1. monoclinic Cs2Pb2Se4Sr (C2/m): MACE-MPA-0 (machine-learned potential) unit cell volume 701.5 Å³, number of formula units Z 2